DFT results

[DFT-PBEsol] ZrPb2 (Fddd): unit cell volume = 1264 Å³, number of atoms in the cell = 48
[r2SCAN+U] Li6V5O12 (P1): unit cell volume = 205.8 Å³, number of atoms in the cell = 23, volume per atom = 8.950 Å³
[DFT-PBE] SiP2O7 (P63/mmc): unit cell volume = 261.8 Å³, number of formula units Z = 2
[DFT (r2SCAN)] YV3O9 (C2/c): unit cell volume (52 atoms) = 952.6 Å³